Compound	Space group	Functional	Result
In3AgPd2La3	P-62m, no. 189	r2SCAN meta-GGA	magnitude of CQ(In) 156 MHz; highest ν_NQR(In) 25.8 MHz
Ru3Mo	P63/mmc, no. 194	r2SCAN meta-GGA	magnitude of CQ(Ru) 21.0 MHz; highest ν_NQR(Ru) 6.20 MHz
MnMoTa2	Pmma, no. 51	r2SCAN meta-GGA	magnitude of CQ(Mn) 11.6 MHz; highest ν_NQR(Mn) 3.26 MHz
CuSrBaTe3	Cmcm, no. 63	r²SCAN+rVV10	magnitude of CQ(Sr) 13.5 MHz; highest ν_NQR(Sr) 2.12 MHz; principal component of the electric field gradient at the copper site 0.79 ×10²¹ V/m²; Cu-site field-gradient asymmetry parameter 0.02; magnitude of CQ(Cu) 4.18 MHz; highest ν_NQR(Cu) 2.09 MHz
BiK2Cs4As	P-6m2, no. 187	r²SCAN+rVV10	magnitude of CQ(As) 12.1 MHz; highest ν_NQR(As) 6.07 MHz
Na2LaNpO6	P21/c	r2SCAN meta-GGA	magnitude of CQ(La) 43.7 MHz; highest ν_NQR(La) 8.54 MHz; principal component of the electric field gradient at the neptunium site 10.9 ×10²¹ V/m²; Np-site field-gradient asymmetry parameter 0.36
Ti2MnSi3	P63/mmc	r2SCAN meta-GGA	magnitude of CQ(Mn) 13.1 MHz; highest ν_NQR(Mn) 3.89 MHz; principal component of the electric field gradient at the silicon site -4.09 ×10²¹ V/m²; Si-site field-gradient asymmetry parameter 0.10
Pt5Pd4Mn4	I4/m, no. 87	r2SCAN meta-GGA	magnitude of CQ(Pd) 39.4 MHz; highest ν_NQR(Pd) 10.7 MHz
Ga2InTl3I6	C2/m, no. 12	r²SCAN+rVV10	magnitude of CQ(Ga) 1.93 MHz; highest ν_NQR(Ga) 1.03 MHz
MoNbSr2O6	Fm-3m, no. 225	r²SCAN+U	magnitude of CQ(Nb) 1.77 MHz; highest ν_NQR(Nb) 0.295 MHz; principal component of the electric field gradient at the molybdenum site -0.07 ×10²¹ V/m²; Mo-site field-gradient asymmetry parameter 0.00; magnitude of CQ(Mo) 0.037 MHz; highest ν_NQR(Mo) 0.011 MHz
Co2O3	R-3c	r²SCAN+U	magnitude of CQ(O) 3.60 MHz; highest ν_NQR(O) 1.07 MHz
ThCu2Rb2Se4	C2/m, no. 12	r²SCAN+rVV10	magnitude of CQ(Cu) 7.58 MHz; highest ν_NQR(Cu) 4.08 MHz; principal component of the electric field gradient at the thorium site 10.2 ×10²¹ V/m²; Th-site field-gradient asymmetry parameter 0.38; magnitude of CQ(Th) 764 MHz; highest ν_NQR(Th) 223 MHz
NaGdRe4O16·4H2O	P-4n2, no. 118	r2SCAN meta-GGA	magnitude of CQ(Gd) 296 MHz; highest ν_NQR(Gd) 157 MHz; principal component of the electric field gradient at the rhenium site 8.51 ×10²¹ V/m²; Re-site field-gradient asymmetry parameter 0.15; magnitude of CQ(Re) 399 MHz; highest ν_NQR(Re) 119 MHz
lithium tetrafluoroaluminate (LiAlF4)	P21/c, no. 14	r2SCAN meta-GGA	magnitude of CQ(Al) 10.1 MHz; highest ν_NQR(Al) 3.03 MHz
HfZrAuZn	Amm2	r2SCAN meta-GGA	magnitude of CQ(Zr) 25.5 MHz; highest ν_NQR(Zr) 7.41 MHz; principal component of the electric field gradient at the zinc site 6.66 ×10²¹ V/m²; Zn-site field-gradient asymmetry parameter 0.04; magnitude of CQ(Zn) 19.7 MHz; highest ν_NQR(Zn) 5.89 MHz
InLaRb2Br6	P21/c, no. 14	r²SCAN+rVV10	magnitude of CQ(La) 7.00 MHz; highest ν_NQR(La) 1.34 MHz; principal component of the electric field gradient at the indium site 1.72 ×10²¹ V/m²; In-site field-gradient asymmetry parameter 0.68; magnitude of CQ(In) 32.1 MHz; highest ν_NQR(In) 5.14 MHz
ZrMg6Sc2	P6/mmm, no. 191	r2SCAN meta-GGA	magnitude of CQ(Mg) 5.38 MHz; highest ν_NQR(Mg) 1.58 MHz; principal component of the electric field gradient at the zirconium site -4.41 ×10²¹ V/m²; Zr-site field-gradient asymmetry parameter 0.00; magnitude of CQ(Zr) 18.7 MHz; highest ν_NQR(Zr) 5.62 MHz
NaMoP2O7	P21/c	r²SCAN+U	magnitude of CQ(Mo) 0.354 MHz; highest ν_NQR(Mo) 0.101 MHz